Calculated properties

r2SCAN predicts that Ba<sub>4</sub>CeRh<sub>3</sub>O<sub>12</sub> in C2/m has a density of states at the Fermi level of 0.31 per eV per atom.